Within r²SCAN, Ti3VSe6 (R-3, No. 148) is found to have a nearest neighbours (Ti–Se) of 2.58 Å and a nearest neighbours (V–Se) of 2.59 Å.
TlPuI4 (C2/m) was studied in r2SCAN+rVV10, where its nearest neighbours (Pu–I) equals 3.05 Å and its nearest neighbours (Tl–I) equals 3.46 Å.
Within r²SCAN, La2Ag2Zn15 (R-3m, No. 166) is found to have a nearest neighbours (Zn–Zn) of 2.59 Å, a nearest neighbours (Ag–Zn) of 2.75 Å and a nearest neighbours (La–Ag) of 3.13 Å.
Within r2SCAN+rVV10, C5H10CuO6 (P21, No. 4) is found to have a nearest neighbours (H–O) of 0.96 Å, a nearest neighbours (H–C) of 1.09 Å, a nearest neighbours (C–O) of 1.25 Å, a nearest neighbours (C–C) of 1.52 Å and a nearest neighbours (Cu–O) of 1.93 Å.
Ca3Au4Sb2 (C2/m, No. 12) was studied in r²SCAN, where its nearest neighbours (Au–Sb) equals 2.69 Å, its nearest neighbours (Au–Au) equals 2.70 Å and its nearest neighbours (Ca–Au) equals 3.26 Å.
quadruple perovskite DyCu3Fe4O12 (Im-3, No. 204) was studied in r2SCAN+U, where its nearest neighbours (Cu–O) equals 1.86 Å, its nearest neighbours (Fe–O) equals 1.99 Å and its nearest neighbours (Dy–O) equals 2.57 Å.
La5CdSi2 (I4/mcm, No. 140) was studied in r²SCAN, where its nearest neighbours (Si–Si) equals 2.55 Å, its nearest neighbours (La–Si) equals 3.17 Å and its nearest neighbours (La–Cd) equals 3.40 Å.
Within r2SCAN+rVV10, Na4ZnBr6 (Cc, No. 9) is found to have a nearest neighbours (Zn–Br) of 2.37 Å and a nearest neighbours (Na–Br) of 2.78 Å.
TlGaUBr6 (P-31c) was studied in r2SCAN+U, where its nearest neighbours (U–Br) equals 2.80 Å, its nearest neighbours (Ga–Br) equals 3.09 Å and its nearest neighbours (Tl–Br) equals 3.34 Å.
Zn5Al3 (R-3m, No. 166) was studied in r²SCAN, where its nearest neighbours (Zn–Al) equals 2.72 Å and its nearest neighbours (Zn–Zn) equals 2.72 Å.
Ni2Sc3B2N3 (I4/mmm, No. 139) was studied in r²SCAN, where its nearest neighbours (B–N) equals 1.44 Å, its nearest neighbours (Ni–B) equals 2.05 Å and its nearest neighbours (Sc–N) equals 2.13 Å.
RbMo3Te3 (P63/m, No. 176) was studied in r2SCAN+rVV10, where its nearest neighbours (Mo–Mo) equals 2.64 Å, its nearest neighbours (Mo–Te) equals 2.82 Å and its nearest neighbours (Rb–Te) equals 3.71 Å.